compound, symmetry, system, method, remark, result
tetragonal PtRhScY, P4mm, -, optB86b-vdW, -, density of states within about 0.4 eV of the Fermi energy 0.572 states/eV per atom
cubic AlIr₄Sc₃, Im3̄m, -, TPSS, -, density of states within about 0.4 eV of the Fermi energy 0.218 states/eV per atom
cubic Ag₄PdSr, F4̄3m, "Oᵢ⁰ defect, 24-atom cell", r2SCAN, -, density of states within about 0.4 eV of the Fermi energy 0.280 states/eV per atom
orthorhombic Al₄AuCa₂Pt₅, Cmmm, -, HSE06, doubtful, density of states within about 0.4 eV of the Fermi energy 0.243 states/eV per atom; alloy formation enthalpy from the P6/mmm parent compounds CaPt₃Al₂ and CaAu₃Al₂ 4.491 meV per atom
orthorhombic Al₃C₄Nb₈Ru, Imm2, -, LDA, -, density of states within about 0.4 eV of the Fermi energy 0.425 states/eV per atom
orthorhombic S₈SnV₂W, Pmm2, -, r²SCAN+D3(BJ), -, density of states within about 0.4 eV of the Fermi energy 0.361 states/eV per atom; spin polarisation near the Fermi level 12.56 %; maximum local spin moment 1.207 μB
tetragonal GaIn₃Zr₁₂, P4/mmm, -, r2SCAN, -, density of states within about 0.4 eV of the Fermi energy 0.866 states/eV per atom
trigonal Hf₄Se₈Te₂Zr, P3m1, at 8 GPa, rev-vdW-DF2, -, density of states within about 0.4 eV of the Fermi energy 0.229 states/eV per atom